First-principles data

HfNZr [Cmmm, #65] by PBEsol => unit cell volume 184.9 Å³, number of formula units Z 4
Li4LuSc3Te8 [C2/m, #12] by PET-OMat-S (machine-learned potential) => cell volume V (32 atoms) 841.7 Å³
O7Sn2Te [P-1, #2] by r2SCAN+rVV10 => cell volume 233.2 Å³, number of formula units Z 2, volume per atom 11.66 Å³
GeO8Pb2Si [P-4m2, #115] by AM05 => volume of the unit cell 318.0 Å³, number of formula units Z 1
C9H7N3OTe [P-1, #2] by HSE06+D3 => volume of the conventional unit cell 476.0 Å³, number of formula units Z 2
Al2InLu2 [P4/mbm, #127] by r2SCAN => unit-cell volume 221.4 Å³, number of formula units Z 2
SbS2 [C2/m] by rev-vdW-DF2 => cell volume V 562.4 Å³, number of formula units Z 8, volume per atom 23.43 Å³
CdHg4MgSe2Te4 [C2, #5] by PBEsol (remark: doubtful: it relaxed to a cell whose proportions differ from the given one's by over 8%) => unit cell volume (24 atoms) 681.4 Å³
Ge2IrNi2PtSi2 [Pm, #6] by PET-OMat-S (machine-learned potential) => cell volume V (8 atoms) 114.5 Å³
Al2C2Ta3Ti [P3m1, #156] by r2SCAN => unit cell volume (Z = 1) 113.1 Å³
ZnSiS3 [R3c] by WC => unit cell volume (hexagonal axes, 30 atoms) 504.1 Å³
FePt2 [P6_3/mmc, #194] by SevenNet-l3i5 (machine-learned potential) => cell volume V (6 atoms) 86.98 Å³
KS4SiY [P2_1, #4] by HSE06 => unit cell volume (14 atoms) 351.1 Å³, volume per atom 25.08 Å³
BGa3N3P [P3m1, #156] by TM (remark: doubtful: the cell isn't fully relaxed) => cell volume V 92.74 Å³, number of formula units Z 1
NbCl3Br [C2/m] by rev-vdW-DF2 => cell volume V (20 atoms) 508.8 Å³
C5Mo3Ta2 [P-6m2, #187] by SevenNet-l3i5 (machine-learned potential) => unit-cell volume (10 atoms) 107.9 Å³, volume per atom 10.79 Å³